Computed values

Task: estimate the PET-OMat-S (machine-learned potential) result for Hf2Ni2Au (space group P4/mbm).
Answer: conventional cell volume 161.3 Å³ and number of formula units Z 2

Task: estimate the PBE+D3(BJ) result for NiNb2S5 (space group Cmcm).
Answer: conventional cell volume (32 atoms) 598.3 Å³ and volume per atom 18.70 Å³

Task: estimate the hybrid DFT (HSE06) result for BiSbSi2O7 (space group C2).
Answer: unit cell volume 300.1 Å³ and number of atoms in the cell 22

Task: estimate the r2SCAN+rVV10 result for TlMgBr3 (space group Pnma).
Answer: unit cell volume (20 atoms) 562.4 Å³ and volume per atom 28.12 Å³

Task: estimate the DFT-PBEsol result for Mg3Al2O6 (space group R3m).
Answer: cell volume (hexagonal axes, Z = 3) 346.8 Å³

Q: What does DFT (r2SCAN) give for Zr2WVO8 (space group Cmmm)?
A: The cell volume V is 289.0 Å³, the number of atoms in the cell is 24 and the volume per atom is 12.04 Å³.

Task: estimate the hybrid DFT (HSE06) result for Mg2NbN3 (space group Cc).
Answer: conventional cell volume 250.8 Å³ and number of formula units Z 4

Task: estimate the r2SCAN+rVV10 result for Ga2AlTe3 (space group C2/m).
Answer: cell volume 738.7 Å³ and number of atoms in the cell 24

Q: What does r2SCAN+rVV10 give for BaZn3S4 (space group P3121)?
A: The volume of the unit cell is 536.4 Å³ and the number of formula units Z is 3.

Task: estimate the DFT-PBEsol result for Sr4AlGa3O10 (space group Fmm2).
Answer: volume of the conventional unit cell 946.8 Å³, number of atoms in the cell 72 and volume per atom 13.15 Å³

Task: estimate the DFT (r2SCAN) result for Sc2MgAu4Zn (space group R-3m).
Answer: volume of the unit cell (hexagonal axes) 428.4 Å³, number of formula units Z 3 and volume per atom 17.85 Å³

Task: estimate the PET-OMat-S (machine-learned potential) result for VTaN2 (space group Imm2).
Answer: unit cell volume 78.84 Å³, number of formula units Z 2 and volume per atom 9.855 Å³

Q: What does hybrid DFT (HSE06) give for Mg3ZnO4 (space group Pm-3m)?
A: The cell volume V is 75.28 Å³, the number of formula units Z is 1 and the volume per atom is 9.410 Å³.

Task: estimate the DFT (r2SCAN) result for CaPtRh2O6 (space group C2/m).
Answer: unit cell volume 259.8 Å³ and number of atoms in the cell 20

Q: What does r2SCAN+rVV10 give for C11H13NO3 (space group P-1)?
A: The unit cell volume (56 atoms) is 481.6 Å³.

Q: What does optB88-vdW give for orthorhombic AgF2 (remark: doubtful: the cell may not be fully relaxed)?
A: The conventional cell volume is 169.4 Å³ and the number of formula units Z is 4.

Task: estimate the DFT (r2SCAN) result for CoNiGe2Si2 (space group R3m).
Answer: unit cell volume (hexagonal axes, 18 atoms) 247.4 Å³

Task: estimate the DFT (r2SCAN) result for BaSr2Zn3O6 (space group C2).
Answer: conventional cell volume (24 atoms) 376.8 Å³

Q: What does r2SCAN+D3(BJ) give for ZrTe2 (space group Cmce)?
A: The unit cell volume (Z = 4) is 383.1 Å³.

Q: What does PET-OMat-S (machine-learned potential) give for Mg3Cu3As4 (space group P-43m)?
A: The volume of the unit cell is 202.7 Å³ and the number of atoms in the cell is 10.

Task: estimate the TM result for CdPt5Sb (space group P4/mmm).
Answer: cell volume V (Z = 1) 120.0 Å³ and volume per atom 17.15 Å³

Q: What does DFT-PBE give for YWB4 (space group Cmmm)?
A: The unit cell volume is 255.4 Å³ and the number of formula units Z is 4.

Task: estimate the DFT (r2SCAN) result for YOF (space group P21/c).
Answer: unit cell volume (12 atoms) 170.1 Å³

Q: What does hybrid DFT (HSE06) give for RuRh4 (space group C2/m)?
A: The unit cell volume is 134.3 Å³, the number of formula units Z is 2 and the volume per atom is 13.43 Å³.